At the r2SCAN level, MoNiP2 (space group Pnma) shows an energy above the hull (EAH) of 91 meV atom⁻¹, an atomization energy per atom of 4.80 eV per atom, a density of states at the Fermi level of 0.37 per eV per atom, a Sommerfeld constant without mass enhancement of 3.52 mJ/(mol K²) and a crystallographic density D_x of 6.89 g/cm3.